DFT results

| crystal | symmetry | functional | result |
|---|---|---|---|
| indium gallium aluminum antimonide (InGa2AlSb4) | Pm, #6 | PET-OMAD-S (machine-learned potential) | unit cell volume 241.1 Å³; number of formula units Z 1; volume per atom 30.14 Å³ |
| baddeleyite titanium dioxide | - | MACE-MPA-0 (machine-learned potential) | unit cell volume (Z = 4) 119.6 Å³ |
| strontium gadolinium ruthenium oxide (Sr2GdRuO6) | I4/m, #87 | r2SCAN | unit cell volume 278.8 Å³; number of atoms in the cell 20 |
| Lu7Y8InO32 | Cm, #8 | r2SCAN | unit cell volume 1197 Å³; number of formula units Z 2; volume per atom 12.47 Å³ |
| platinum indium selenide (Pt8In2Se) | P4/mmm, #123 | PET-OMat-S (machine-learned potential) | unit cell volume (Z = 1) 187.4 Å³; volume per atom 17.04 Å³ |
| molybdenum boride (Mo5B6) | Cmmm, #65 | r2SCAN | unit cell volume 216.7 Å³; number of formula units Z 2 |
| Hg2Cd3SSe4 | R3m, #160 | r2SCAN | unit cell volume (hexagonal axes) 855.0 Å³; number of formula units Z 3 |
| calcium osmium oxide (CaOsO3) | I4/mcm, #140 | PBE | unit cell volume (20 atoms) 241.0 Å³ |
| magnesium mercury zinc sulfide (MgHg3Zn4S8) | R3m, #160 | PBEsol | unit cell volume (hexagonal axes) 1048 Å³; number of formula units Z 3; volume per atom 21.83 Å³ |
| Rh-Ni-Ru-Al compound Rh3Ni3Ru2Al8 | P4/mmm, #123 | r2SCAN | unit cell volume (16 atoms) 203.3 Å³; volume per atom 12.70 Å³ |
| antifluorite magnesium germanide | - | r2SCAN | unit cell volume (12 atoms) 258.0 Å³ |
| BaAl2HfO6 | R32 | r2SCAN | unit cell volume (hexagonal axes) 324.4 Å³; number of atoms in the cell 30; volume per atom 10.81 Å³ |
| uranium osmium germanide (U4Os7Ge6) | Im-3m, #229 | PBE | unit cell volume 579.7 Å³; number of formula units Z 2 |
| hafnium tantalum nitride (HfTa5N6) | P-6m2, #187 | PBEsol | unit cell volume (Z = 1) 127.0 Å³ |
| Lu2BeP2S | P-6m2, #187 | r2SCAN | unit cell volume 141.6 Å³; number of atoms in the cell 6 |
| AlIn3As2SbP | Cm, #8 | HISS+SOC | unit cell volume (16 atoms) 436.2 Å³ |
| TaAl | P63/mmc | optB88-vdW | unit cell volume (Z = 2) 69.03 Å³ |
| Ag-Au-In compound AgAuIn4 | P4/mmm, #123 | r2SCAN | unit cell volume (6 atoms) 143.5 Å³ |
| potassium thallium germanide (KTlGe) | P-6m2, #187 | PBEsol | unit cell volume (Z = 1) 99.10 Å³ |
| Hf2Ta2CN3 | Pmmm | AM05 | unit cell volume 88.01 Å³; number of formula units Z 1 |
| Y4Pt4Ga | C2/m | r2SCAN+rVV10 | unit cell volume (18 atoms) 384.6 Å³; volume per atom 21.36 Å³ |
| europium(II,III) sulfide | I-43d, #220 | r2SCANh | unit cell volume (28 atoms) 632.2 Å³ |
| ruthenium cobalt nickel silicide (RuCoNi2Si8) | P2/m, #10 | PET-OMat-S (machine-learned potential) | unit cell volume 164.3 Å³; number of atoms in the cell 12 |
| MgZr3Pt2 | P4/mmm | MS-PBEl | unit cell volume (Z = 1) 116.0 Å³ |